Simulation summary

Within DFT-HSE06, ZnZr4S8 (space group R-3m) is found to have a calculated band gap of 0.00 eV.
An O vacancy (V$_{O}$) in Sr$_{4}$Cu$_{2}$O$_{7}$ (space group No. 14) (position 4e, fractional coordinates 0.0, 0.51, 0.77, with the crystal's decomposition phases as atomic reservoirs) was studied in r2SCAN with HSE06 band edges (remark: further charges may be stable), where its formation energy with Fermi level at valence band top (charge +2) equals 0.16 eV, its formation energy with Fermi level at valence band top (charge +1) equals -0.80 eV and its formation energy with Fermi level at valence band top (charge 0) equals 0.48 eV.
Within DD-r2SCANH with spin-orbit coupling, LaCuS$_{2}$ (space group No. 14) is found to have a calculated band gap of 2.28 eV.
Within DFT-r2SCAN, K3Ir2O6 (space group R-3) is found to have an electron density of states mass of 9.3 m_e, an effective density of conduction states at 300 K of 7.1e+20 per cm³, a distance to the next conduction band of its spin of 0.00 eV, a distance to the conduction bottom of the other spin of 0.18 eV, a hole mass of 1.2 m_e and a hole density of states mass of 7.2 m_e.
Within DFT-r2SCAN, In2GeTe (space group I-42d) (gap: HSE06, wavelength: 589, thickness: 500) is found to have a calculated Kane energy of the transition across the least direct gap of 9.59 eV.
Mn-site Ge (Ge$_{Mn}$) in CuMn$_{2}$S$_{4}$ (space group No. 141) (site fraction 1/8) was studied in DFT-PBEsol, where its density of states within about 0.4 eV of the Fermi level equals 0.425 states/eV per atom, its spin polarisation near the Fermi level equals -64.86 %, its net spin moment of the cell equals 16.98 μB and its largest spin moment on one atom equals 2.404 μB.
Within HSE06 + spin-orbit coupling, holes in K$_{4}$Na$_{2}$TeO$_{6}$ (space group No. 14) (remark: The holes are so heavy that they may hop rather than move in bands, which the calculation assumes) is found to have a Seebeck coefficient at 900 K (doping 1e+18 per cm³) of 854 μV/K, a Seebeck coefficient at 900 K (doping 1e+19 per cm³) of 656 μV/K, a Seebeck coefficient at 900 K (doping 1e+20 per cm³) of 458 μV/K and a Seebeck coefficient at 900 K (doping 1e+21 per cm³) of 259 μV/K.
Within HSE06 + spin-orbit coupling, the gallium antimonide–In$_{0.75}$Ga$_{0.25}$As$_{0.375}$Sb$_{0.625}$ heterointerface, coherently strained to (110)-oriented GaSb is found to have an electron barrier from the first layer into the second of -0.474 eV and a calculated first layer's gap of 0.593 eV.
Within DFT-r2SCAN, Zr$_{2}$Pt$_{3}$Ga$_{5}$ (space group No. 36) is found to have a volume of 16.9 Å³/atom.
Within DFT-r2SCAN, Sc$_{2}$ZrCo$_{2}$ (space group No. 127) is found to have a Neel temperature of 188 K and a mean field temperature of 392 K.
Within r2SCAN+U, Ba$_{2}$MnNbO$_{6}$ (space group No. 62) is found to have a mean Bader charge (Ba) of 1.59 e, a mean Bader charge (Mn) of 1.84 e, a mean Bader charge (Nb) of 2.79 e and a mean Bader charge (O) of -1.30 e.
Y$_{2}$NiCuC (space group No. 123) was studied in DFT-r2SCAN, where its field gradient Vzz (Y) equals -16.9 ×10²¹ V/m², its field gradient's asymmetry (Y) equals 0.12, its field gradient Vzz (Ni) equals -5.99 ×10²¹ V/m², its field gradient's asymmetry (Ni) equals 0.00, its quadrupole coupling size (Ni) equals 23.5 MHz and its highest NQR line (Ni) equals 11.7 MHz.
Within r2SCAN+rVV10 with HSE06 band edges, In-site Mg (Mg$_{In}$) in CdInAsS (space group No. 160) is found to have a transition level above valence band (0/-1) of 0.04 eV and a transition level below conduction band (0/-1) of 0.88 eV.
Within DFT-PBEsol, Sc$_{2}$TcCu (space group No. 225) is found to have a phonon-limited resistivity at 300 K along the best direction, with spin-orbit coupling of 12.66 μΩ cm, a ratio of the highest to the lowest resistivity by direction, with spin-orbit coupling of 1.00, a phonon-limited resistivity at 77 K by Ziman's formula, with spin-orbit coupling of 1.74 μΩ cm, a rise of the phonon-limited resistivity with temperature at 300 K, with spin-orbit coupling of 0.370 % per K, a Drude lifetime of the electrons at 300 K, with spin-orbit coupling of 20.6 fs and a plasma energy in PBEsol, with spin-orbit coupling of 4.33 eV.
the monoclinic Ba$_{2}$CoSi$_{2}$O$_{7}$(0 1 0) surface (outermost layer 2 Ba, subsurface 2 O, from the bulk band edges) was studied in r2SCAN+U, where its surface ionization energy equals 2.98 eV.
Within DFT-HSE06, In-site Mg (Mg$_{In}$) in BiInS$_{3}$ (space group No. 11) is found to have a transition level above valence band (+1/-1) of 0.47 eV and a transition level below conduction band (+1/-1) of 1.50 eV.
Within DFT-HSE06, Rb(NH3)2I (space group C2/c) is found to have a calculated least direct gap of 4.77 eV, a calculated band gap with spin-orbit coupling of 4.52 eV and a calculated least direct gap with spin-orbit coupling of 4.52 eV.
Within HSE06 + spin-orbit coupling, electrons in In$_{2}$ZrBr$_{6}$ (space group No. 128) is found to have a Seebeck coefficient at 300 K (doping 1e+18 per cm³) of -590 μV/K, a Seebeck coefficient at 300 K (doping 1e+19 per cm³) of -394 μV/K, a Seebeck coefficient at 300 K (doping 1e+20 per cm³) of -211 μV/K and a Seebeck coefficient at 300 K (doping 1e+21 per cm³) of -78 μV/K.
ordered Cd$_{0.5}$Zn$_{0.5}$Te (space group No. 115) was studied in r2SCAN and r2SCAN+rVV10 (remark: signs depend on the cell's orientation), where its electrons' part of the Pockels coefficient (r51) equals 4.08 pm/V and its electrons' part of the Pockels coefficient (r13) equals 4.10 pm/V.
Zr$_{3}$RhPt$_{2}$In$_{2}$Al (space group No. 38) was studied in DFT-r2SCAN, where its electrons per atom (filled shells, Zr 4d) equals 2.9, its band centre from the Fermi level (filled shells, Zr 4d) equals -2.54 eV, its electrons per atom (filled shells, Rh 4d) equals 8.4, its band centre from the Fermi level (filled shells, Rh 4d) equals -2.72 eV, its electrons per atom (filled shells, Pt 5d) equals 8.8 and its band centre from the Fermi level (filled shells, Pt 5d) equals -4.01 eV.
Within r2SCAN with HSE06 band edges, Si-site Al (Al$_{Si}$) in La$_{2}$SiO$_{5}$ (lanthanum oxyorthosilicate) (space group No. 14) (defect formation energy minimized over growth conditions) (remark: further charges may be stable) is found to have a formation energy with Fermi level in mid gap of -0.42 eV.
Mg$_{2}$FeO$_{4}$ (space group No. 227) was studied in r2SCAN+U, where its field gradient's asymmetry (O) equals 0.00, its quadrupole coupling size (O) equals 3.68 MHz and its highest NQR line (O) equals 1.10 MHz.
K$_{2}$Si$_{4}$O$_{9}$ (potassium tetrasilicate) (space group No. 176) (T/K = 600) was studied in DFT-r2SCAN, where its cubic forces at classical thermal displacements percent of harmonic equals 19, its four phonon percent of heat carrying phonons scattering equals 21 and its tunnelling percent of conductivity equals 35.
Within r2SCAN + spin-orbit coupling, C$_{16}$H$_{17}$BrClNO$_{2}$ (space group No. 2) is found to have a r2SCAN gap with the coupling of 4.31 eV.
Zr$_{2}$Mn$_{2}$Co$_{2}$SnPb (space group No. 31) (superlattice, 2/2 stacking) was studied in r2SCAN+rVV10 (remark: doubtful: the cells may be in different spin or electronic states, so their differences needn't come from the stated change), where its magnetic moment equals 1.13 μB/atom.
Within PET-MAD-S 1.6 (machine-learned potential), PtPb2 (space group Fm-3m) is found to have a lowest optical phonon at the zone centre (negative if imaginary) of 95.23 cm⁻¹.
LaIrCuGa$_{5}$ (space group No. 44) was studied in DFT-r2SCAN, where its states at Fermi level with spin-orbit coupling equals 0.35 per eV per atom.
Within DFT-r2SCAN, SrCo$_{6}$As$_{4}$ (space group No. 187) is found to have a volume of 13.9 Å³/atom.
Within DFT-r2SCAN, ordered GeTe$_{0.2}$Se$_{0.8}$ (space group No. 12) is found to have an elastic constant (C46) of -18.7 GPa.
Within r2SCAN+rVV10 with HSE06 band edges, Ag-site Sr (Sr$_{Ag}$) in AgCd$_{2}$AlTe$_{4}$ (space group No. 121) (defect formation energy minimized over growth conditions) is found to have a formation energy with Fermi level at valence band top (charge +1) of 0.57 eV, a formation energy with Fermi level at valence band top (charge 0) of 2.38 eV and a formation energy with Fermi level at valence band top (charge -1) of 4.64 eV.
Within r2SCAN + spin-orbit coupling, electrons in Ag$_{3}$Sn$_{2}$Si$_{3}$P$_{6}$ (space group No. 217) (remark: The undoped crystal's own electrons and holes change the coefficient by 10 μV/K or more up to 10¹⁹ per cm³ at 600 K and up to 10²⁰ at 900 K, and the second set's often at heavier doping and lower temperature too. Those values hang on the gap, and on giving electrons and holes the same relaxation time. r2SCAN usually makes a gap too narrow. HSE06 gives these bands a gap of 0.49 eV) is found to have a highest power factor over relaxation time (300 K) of 10 ×10¹⁰ W/(m K² s), a highest power factor over relaxation time (600 K) of 30 ×10¹⁰ W/(m K² s) and a highest power factor over relaxation time (900 K) of 45 ×10¹⁰ W/(m K² s).
Within r2SCAN + spin-orbit coupling, orthorhombic thallium bromide is found to have a r2SCAN gap with the coupling of 2.13 eV. When TlBr (CsCl type, Pm-3m) is measured, the band gap is 2.68 eV.